Computed values

1. C17H16N2 (I41): r²SCAN + SOC spin splitting ΔEVB 0.00 meV, energy separation of the spin-split conduction bands 0.00 meV